Simulation summary

formula	symmetry	case	theory	remark	result
monoclinic Li8Bi2PdO10	C2/m	-	DFT-r2SCAN	-	avg. on-site spring constant k of Li 52 N/m; avg. on-site spring constant k of Bi 501 N/m; avg. on-site spring constant k of Pd 384 N/m; avg. on-site spring constant k of O 169 N/m
orthorhombic Rh3AsP	I212121	ε_biax = +2.4% in the (100) plane	HISS	-	atomic volume 14 A^3/atom
monoclinic Cs2BeO2	C2/m	-	r2SCAN+SOC	-	valence-band spin splitting 0.00 meV; spin-splitting parameter α of the valence band 0.00 eV Å; conduction-band spin splitting Δc 0.00 meV; conduction-band spin-splitting coefficient α 0.00 eV Å
CuC3NH4I	-	neutral vacant H site (Vac_H) (site 4 of 4) in a sheet, calculated in a cell of 40 atoms	HISS	doubtful	computed largest energy gap near the Fermi level 1.673 eV
BiTeI	P3m1	holes	r2SCAN+SOC	The undoped crystal's own electrons and holes change the coefficient by 10 μV/K or more up to 10¹⁹ per cm³ at 600 K and up to 10¹⁹ at 900 K, and the second set's often at heavier doping and lower temperature too. Those values, of which some even have their sign reversed, hang on the gap, and on giving electrons and holes the same relaxation time. r2SCAN usually makes a gap too narrow. HSE06 gives these bands a gap of 0.44 eV	max. power factor/τ (Seebeck magnitude ≥ 100 μV/K, T = 300 K) 3.9 ×10¹⁰ W/(m K² s)
amorphous Si36S43Se21	-	-	DFT-r2SCAN	a learned potential made the glass	static dielectric constant 5.64
Ta2O5	Cmmm	-	DFT-PBEsol	without LO-TO splitting	highest-frequency Γ mode without LO–TO splitting 849 cm⁻¹
KPO2NH	R-3	at 300 K	DFT-r2SCAN	-	κ_lat 0.89 W m-1 K-1; isotope-pure lattice thermal conductivity (LTC) 0.89 W m-1 K-1; lattice thermal conductivity κL for 100 nm grains 0.82 W m-1 K-1; phononic thermal diffusivity 0.47 mm²/s; isochoric heat capacity per unit volume 1.89 MJ/(m³ K)
orthorhombic PbCaO2	Pnma	pressurized to 8 GPa	DFT-PBEsol	-	static dielectric constant ε0 18
cubic In8As7P	F-43m	interstitial Li atom (Li_i)	r2SCAN+rVV10	-	Li–host binding energy for a single guest atom 0.14 eV; insertion voltage V_ins (one Li atom added) 0.14 V; ΔV_rel(Li_i) 16.4 Å3; M_tot(host cell + one Li atom) − M_tot(host cell) 0.00 μ_B
tetragonal AmMo2Si2C	P4/mmm	-	DFT-r2SCAN	-	DOS at the Fermi level (SOC included) 0.57 per eV per atom
Cu3In2GaSe6	C2	Pt on Cu's site	the study of a defect (r2SCAN, along one configuration coordinate)	-	FWHM of the defect emission band at 300 K 0.26 eV; Huang–Rhys parameter S of the defect center 22.5
CaTiO(PO4)	C2/c	-	r2SCAN+U shifted to the HSE06 gap	-	n(0) 1.80; ion-clamped dielectric constant 3.24; RI at 589 nm 1.83; optical anisotropy Δn in the long-wavelength limit 0.162; birefringence at a wavelength of 589 nm 0.181; Abbe number (νd) 41
hexagonal Ta2FeAl3	P63/mmc	-	DFT-r2SCAN	-	imaginary part of the interband dielectric function at 0.5 eV 63; imaginary part of the interband dielectric function at 0.75 eV 47; imaginary part of the interband dielectric function at 1 eV 36; imaginary part of the interband dielectric function at 1.25 eV 35; imaginary part of the interband dielectric function at 1.5 eV 25; imaginary part of the interband dielectric function at 2 eV 22
orthorhombic TiV5Mn6	Cmmm	-	DFT-r2SCAN	-	shortest V–Mn distance 2.55 Å; shortest Ti–Mn distance 2.59 Å
trigonal MgMnAsO6	P-31c	-	r2SCAN+U	-	formation energy -1.8 eV per atom